DFT results

crystal, space group, theory, remark, mean electron mass [electron masses]
LiZn2AlSe4, I-4, r²SCAN, -, 0.19
Ca3BN2I3, R32, r²SCAN+rVV10, -, 0.75
AlHg₂AgSe₂S₂, #1, GGA-PBEsol, doubtful: the gap is so narrow that the bands may be inverted, 0.05
NdNaSiS₄, #11, r²SCAN, -, 1.10